Calculated properties

With r2SCAN+rVV10, we obtain for Cu2GaAlTe4 (I-4) a Debye average elastic wave velocity (vm) of 2.45 km/s, a maximum sound velocity over all directions of 4.37 km/s, a minimum sound velocity over all directions of 1.76 km/s, a polycrystalline acoustic impedance of 23.2 MRayl and a Cahill's glass limit of the phonon thermal conductivity at 300 K of 0.50 W/(m·K).

Calculations on Zn3WN4 (Pmn21, orthorhombic) with DFT-r2SCAN yield a Debye average elastic wave velocity (vm) of 3.35 km/s, a maximum sound velocity over all directions of 6.09 km/s, a minimum sound velocity over all directions of 2.83 km/s, a polycrystalline acoustic impedance of 43.1 MRayl and a Cahill's glass limit of the phonon thermal conductivity at 300 K of 1.07 W/(m·K).